First-principles data

Formula	Symmetry	System	Theory	Remark	Result	measured
rhombohedral perovskite KNbO₃	-	+1.5% uniaxial strain along [1-100]	r²SCAN	-	lowest optical phonon at the zone centre (negative if imaginary) 171.1 cm⁻¹; mean electronic relative permittivity 4.850; long-wavelength refractive index (mean over directions) 2.202	unstrained KNbO3 (Amm2): electronic permittivity 4.69, refractive index 2.33 (at 633 nm)
NaLi₂Ti₃H₃F₁₈	P1, No. 1	-	r²SCAN	-	density 2.59 g/cm³; energy above competing phases 40 meV/atom; cohesive energy 4.61 eV/atom	-
FrHgCmSe₃	Cmcm, No. 63	-	r2SCAN+rVV10	-	volume 32.4 Å³/atom	-
Sr₂CuTeO₆	I4/m, No. 87	-	HSE	-	calculated least direct gap 3.55 eV	-
YZrGa	I4/mmm, No. 139	-	r²SCAN	-	electrons per atom (filled shells, Y 4d) 1.9; band centre from the Fermi level (filled shells, Y 4d) -1.50 eV; electrons per atom (filled shells, Zr 4d) 3.1; band centre from the Fermi level (filled shells, Zr 4d) -1.39 eV; electrons per atom (filled shells, Ga 4s) 1.2; band centre from the Fermi level (filled shells, Ga 4s) -6.31 eV	-
La₂Pt₃CuZn₄	P4̄m2, No. 115	-	r²SCAN	-	electrons per atom (filled shells, Cu 3d) 9.8; band centre from the Fermi level (filled shells, Cu 3d) -2.98 eV; electrons per atom (filled shells, Zn 3d) 10; band centre from the Fermi level (filled shells, Zn 3d) -7.42 eV	-
CoPd₁₂Sn₃	P4/mmm, No. 123	-	r²SCAN	-	sizes of spin moments (with spin-orbit coupling, Co) 2.40 μB; net spin moment (with spin-orbit coupling) 3.40 μB per formula unit	-
ErSi/Si(110), with segregated Y	-	-	r2SCAN with HSE06 band edges	this method failed its lab check; 4f levels left out	electron barrier 0.52 eV; hole barrier 0.60 eV	-
Mg₁₆MnAl₁₂	R3m, No. 160	-	r²SCAN	-	nearest neighbours (Al–Al) 2.65 Å; nearest neighbours (Mg–Al) 2.87 Å; nearest neighbours (Mg–Mn) 2.87 Å; nearest neighbours (Mg–Mg) 3.00 Å	-
Hf₃TiS₈	R3̄m, No. 166	-	rev-vdW-DF2	-	volume 21.8 Å³/atom	-
RbBaTaS₄	P2₁/m, No. 11	-	r2SCAN+rVV10	-	field gradient Vzz (Rb) 1.08 ×10²¹ V/m²; field gradient's asymmetry (Rb) 0.53; quadrupole coupling size (Rb) 3.49 MHz; highest NQR line (Rb) 1.82 MHz; field gradient Vzz (Ba) -5.65 ×10²¹ V/m²; field gradient's asymmetry (Ba) 0.93	-
Ta₂Mo₄C₃N₃	Amm2, No. 38	-	r²SCAN	-	bulk modulus 364 GPa	-
Ti4TaAl5	P4/mmm	-	r²SCAN	-	mean Bader basin volume (Ti) 13.0 Å³; mean Bader basin volume (Ta) 19.8 Å³; mean Bader basin volume (Al) 18.0 Å³	-
Cd₄AsTe₂I	I4̄2m, No. 121	-	r2SCAN+rVV10	-	bulk modulus 39 GPa	-
CH₈N₄O₄S	P1̄, No. 2	-	rVV10	doubtful	hole mass (harmonic mean over directions) 6.021 m_e	-
Sr₂SI₂	P3̄m1, No. 164	-	HSE06+D3	-	lowest optical phonon at the zone centre (negative if imaginary) 44.38 cm⁻¹	-